First-principles data

r²SCAN run on tetragonal sodium hydrogen difluoride (NaHF2) in I4/mcm finished: bulk modulus = 45 GPa
r²SCAN run on rhombohedral Au2AgPtSc4 in R-3m finished: bulk modulus = 115 GPa
r²SCAN run on monoclinic Pd2La6C in P21/c finished: bulk modulus = 39 GPa
r²SCAN run on tetragonal GaCu4Sc5 in P4/mmm finished: bulk modulus = 94 GPa
r²SCAN run on SrCa14La in P4/mmm finished: bulk modulus = 18 GPa
r²SCAN run on Ta5Ga2Sn in Fmmm finished: bulk modulus = 190 GPa
r²SCAN run on triclinic Rb4H4Te2O10·10H2O in P-1 finished: bulk modulus = 29 GPa
r²SCAN run on tetragonal PtPd2Ru in P4mm finished: bulk modulus = 235 GPa
r²SCAN run on rhombohedral Al8Hf3Sc in R3m finished: bulk modulus = 120 GPa
r²SCAN run on orthorhombic AlCu3Ti in Cmcm finished: bulk modulus = 151 GPa
GGA-PBEsol run on GaAl2P3 in Imm2 finished: bulk modulus = 86 GPa
r²SCAN run on LaAuOTe in Cmme finished: bulk modulus = 71 GPa
GGA-PBEsol run on triclinic Zn(OH)2·H2O in P1 finished: bulk modulus = 34 GPa
r²SCAN run on La2Rh3Sb2 in I213 finished: bulk modulus = 76 GPa
r²SCAN run on monoclinic NbTi4N5 in C2/m finished: bulk modulus = 301 GPa
r²SCAN run on orthorhombic GaGd in Cmcm finished: bulk modulus = 67 GPa